Simulation summary

Task: estimate the r2SCAN+D3 result for cubic GaV4Se8.
Answer: volume of the conventional unit cell (Z = 4) 1038 Å³ and volume per atom 19.96 Å³

Task: estimate the MACE-MPA-0 (machine-learned potential) result for tetragonal FePd6Ir (P4/mmm, tetragonal).
Answer: cell volume V 118.9 Å³ and number of formula units Z 1